With r2SCAN+rVV10, we obtain for Rb3La2ErSe6 (C2/m) a distance to the next valence band of 0.00 eV.
With r2SCAN, we obtain for LiMgAlH6 (R3) a density of 1.28 g/cm³, an energy above competing phases of 29 meV/atom and a cohesive energy of 2.54 eV/atom.
With r2SCAN, we obtain for K2CaNb2O7 (I4/mmm) a distance to the next valence band of 0.00 eV.
Calculations on Ca2Al(OH)6Br·2H2O (P-1) with r2SCAN+rVV10 yield an energy above hull of 0.0 meV/atom, a cohesive energy of 4.32 eV/atom and a density of 2.39 g/cm³. When Ca2Al(OH)6Br(H2O)2 (bromoaluminate AFm, R-3) is measured, the density is 2.303 g/cm³ (X-ray diffraction).
Calculations on a substitutional nitrogen impurity at the oxygen site (N_O) in rhombohedral BaBiO3 (under the most favorable growth conditions for the defect) with r2SCAN with HSE06 band edges (remark: further charges may be stable) yield a formation energy with Fermi level in mid gap of 3.81 eV.
With r2SCAN+U, we obtain for LiMg3Ti7PO16 (P1) a largest atomic moment of 1.04 μB, a magnetisation of 0.00 T and a lead of parallel spins over the best other order of -9 meV per magnetic atom.
Calculations on CuAu2InO6 (C2/c) with HSE06 yield a calculated band gap of 1.86 eV.
Calculations on SnSO4 (P-1) with r2SCAN+rVV10 yield an elastic constant (C44) of 13.9 GPa, an elastic constant (C55) of 15.1 GPa, an elastic constant (C66) of 29.8 GPa, an elastic constant (C14) of 4.7 GPa, an elastic constant (C15) of -6.0 GPa and an elastic constant (C16) of 0.6 GPa.